At the DFT-r2SCAN level, Au$_4$La$_3$Ca (I4/mmm, No. 139) shows a first-neighbor distance r(La–Au) of 3.19 Å and a first-neighbor distance r(Ca–Au) of 3.23 Å.

At the r2SCAN+rVV10 level, C15H10CdO6 (P2/c) shows a first-neighbor distance r(H–O) of 0.98 Å, a first-neighbor distance r(H–C) of 1.08 Å, a first-neighbor distance r(C–O) of 1.23 Å, a nearest-neighbour spacing d(C–C) of 1.38 Å and a first-neighbor distance r(Cd–O) of 2.22 Å.

According to DFT-r2SCAN, Ba2SrU3N8 (R3m) has a first-neighbor distance r(U–N) of 2.15 Å, a first-neighbor distance r(Sr–N) of 2.48 Å and a first-neighbor distance r(Ba–N) of 2.63 Å.

According to DFT-r2SCAN, Pd$_5$Co (R32, No. 155) has a nearest-neighbour spacing d(Pd–Pd) of 2.72 Å and a first-neighbor distance r(Co–Pd) of 2.74 Å.

According to DFT-r2SCAN, Ti5H6 (Immm) has a first-neighbor distance r(Ti–H) of 1.86 Å.

According to DFT-r2SCAN, MnCr$_3$ (P4/mmm, No. 123) has a nearest-neighbour spacing d(Cr–Cr) of 2.59 Å and a first-neighbor distance r(Cr–Mn) of 2.61 Å.

At the DFT-r2SCAN level, BaVO$_6$As (P2$_1$/c, No. 14) shows a first-neighbor distance r(V–O) of 1.62 Å, a first-neighbor distance r(As–O) of 1.66 Å and a first-neighbor distance r(Ba–O) of 2.63 Å.

At the DFT-r2SCAN level, ScKS$_4$ (P4/nbm, No. 125) shows a nearest-neighbour spacing d(S–S) of 2.10 Å, a first-neighbor distance r(Sc–S) of 2.72 Å and a first-neighbor distance r(K–S) of 3.27 Å.

At the r2SCAN+rVV10 level, Cs4HCl2F (P2/m) shows a first-neighbor distance r(Cs–F) of 3.05 Å, a first-neighbor distance r(Cs–H) of 3.13 Å and a first-neighbor distance r(Cs–Cl) of 3.38 Å.

At the DFT-r2SCAN level, CsKGeF6 (P312) shows a first-neighbor distance r(Ge–F) of 1.81 Å, a first-neighbor distance r(K–F) of 2.61 Å and a first-neighbor distance r(Cs–F) of 3.03 Å.

According to DFT-r2SCAN, La2HgC2 (C2/c) has a nearest-neighbour spacing d(C–C) of 1.34 Å, a first-neighbor distance r(La–C) of 2.48 Å and a first-neighbor distance r(La–Hg) of 3.25 Å.

At the r2SCAN+rVV10 level, ScInTe3 (Cmc21) shows a first-neighbor distance r(In–Te) of 2.74 Å and a first-neighbor distance r(Sc–Te) of 2.90 Å.

According to DFT-r2SCAN, LiNbO3-type LiOsO3 (R3c) has a first-neighbor distance r(Li–O) of 1.94 Å and a first-neighbor distance r(Os–O) of 1.94 Å.

At the DFT-r2SCAN level, GaRhRuSc (Pmmm, No. 47) shows a first-neighbor distance r(Ru–Ga) of 2.67 Å and a first-neighbor distance r(Sc–Rh) of 2.67 Å.

At the DFT-r2SCAN level, ordered InSn$_{0.5}$Ge$_{0.5}$P$_2$ (Fmm2, No. 42) shows a first-neighbor distance r(Ge–P) of 2.33 Å, a first-neighbor distance r(In–P) of 2.55 Å and a first-neighbor distance r(Sn–P) of 2.66 Å.

At the DFT-r2SCAN level, Y2CrPt4Ge3 (P-4m2) shows a first-neighbor distance r(Pt–Ge) of 2.39 Å, a first-neighbor distance r(Cr–Pt) of 2.54 Å and a first-neighbor distance r(Y–Ge) of 3.18 Å.

According to r2SCAN+U, NiRb$_3$F$_7$ (P4/mbm, No. 127) has a first-neighbor distance r(Ni–F) of 1.78 Å and a first-neighbor distance r(Rb–F) of 2.78 Å.

According to DFT-r2SCAN, Al$_4$Au$_4$La$_3$ (Immm, No. 71) has a first-neighbor distance r(Au–Al) of 2.55 Å and a first-neighbor distance r(La–Au) of 3.31 Å.

According to r2SCAN+rVV10, Sn$_2$ScCuSe$_5$ (Cmc2$_1$, No. 36) has a first-neighbor distance r(Cu–Se) of 2.35 Å, a first-neighbor distance r(Sc–Se) of 2.66 Å and a first-neighbor distance r(Sn–Se) of 2.71 Å.

According to r2SCAN+U, NiCu$_2$O$_4$ (C2/c, No. 15) has a first-neighbor distance r(Cu–O) of 1.81 Å and a first-neighbor distance r(Ni–O) of 2.08 Å.

At the DFT-r2SCAN level, Pt$_3$Fe$_2$Mo (P4/mmm, No. 123) shows a first-neighbor distance r(Fe–Pt) of 2.68 Å and a nearest-neighbour spacing d(Mo–Mo) of 2.73 Å.

At the DFT-r2SCAN level, IrCo$_2$MgC (P4/mmm, No. 123) shows a first-neighbor distance r(Co–C) of 1.93 Å, a first-neighbor distance r(Ir–C) of 2.00 Å and a first-neighbor distance r(Mg–Ir) of 2.72 Å.

According to DFT-r2SCAN, AuAgSr$_4$N$_2$ (Amm2, No. 38) has a first-neighbor distance r(Sr–N) of 2.56 Å and a first-neighbor distance r(Ag–Au) of 2.98 Å.

According to DFT-r2SCAN, Os$_2$Nd (P6$_3$/mmc, No. 194) has a nearest-neighbour spacing d(Os–Os) of 2.62 Å and a first-neighbor distance r(Nd–Os) of 3.13 Å.

According to DFT-r2SCAN, cubic Mg$_3$P$_2$ has a first-neighbor distance r(Mg–P) of 2.53 Å.

At the DFT-r2SCAN level, Y6SnP2Se3 (C2/m) shows a first-neighbor distance r(Y–P) of 2.78 Å, a first-neighbor distance r(Y–Se) of 2.89 Å and a first-neighbor distance r(Y–Sn) of 2.95 Å.

According to DFT-r2SCAN, CsAlSe$_2$O$_8$ (P$\bar{3}$, No. 147) has a first-neighbor distance r(Se–O) of 1.62 Å, a first-neighbor distance r(Al–O) of 1.89 Å and a first-neighbor distance r(Cs–O) of 3.12 Å.

According to DFT-r2SCAN, ZnPt$_9$V$_2$ (P4/mmm, No. 123) has a first-neighbor distance r(V–Pt) of 2.68 Å, a nearest-neighbour spacing d(Pt–Pt) of 2.74 Å and a first-neighbor distance r(Pt–Zn) of 2.75 Å.

At the DFT-r2SCAN level, MnHfB$_4$ (Pbam, No. 55) shows a nearest-neighbour spacing d(B–B) of 1.70 Å, a first-neighbor distance r(Mn–B) of 2.17 Å and a first-neighbor distance r(Hf–B) of 2.47 Å.

According to DFT-r2SCAN, Ir2Zn2Ga (P4/mbm) has a first-neighbor distance r(Ir–Ga) of 2.41 Å and a first-neighbor distance r(Ir–Zn) of 2.63 Å.

At the DFT-r2SCAN level, In$_7$Ni$_2$Ca$_3$ (Cmmm, No. 65) shows a first-neighbor distance r(Ni–In) of 2.51 Å and a first-neighbor distance r(Ca–In) of 3.28 Å.

At the DFT-r2SCAN level, HoNd$_2$Li$_3$S$_6$ (C2/m, No. 12) shows a first-neighbor distance r(Li–S) of 2.67 Å, a first-neighbor distance r(Ho–S) of 2.73 Å and a first-neighbor distance r(Nd–S) of 2.83 Å.